Calculated properties

DFT-LDA gives Al8 Co4 Ir1 Ni2 Pt1 in #42 a near-Fermi-level density of states (DOS, window half-width ≈ 0.4 eV) of 0.581 states/eV per atom and a maximum local spin moment of 0.001 Bohr magnetons.
HLE17 gives S2 Se4 Ta1 Te2 W3 in #156 a near-Fermi-level density of states (DOS, window half-width ≈ 0.4 eV) of 0.328 states/eV per atom.
HISS predicts that TiSnS2Se2 in Cm (remark: doubtful: the average over energy may be far from the value at the Fermi level itself, and can even change the other way) has a near-Fermi-level density of states (DOS, window half-width ≈ 0.4 eV) of 0.030 states/eV per atom.
MGGAC gives CuCr5Se8 in I-4m2 a near-Fermi-level density of states (DOS, window half-width ≈ 0.4 eV) of 0.256 states/eV per atom, a DOS spin polarization near E_F of 90.83 % and a maximum local spin moment of 3.509 Bohr magnetons.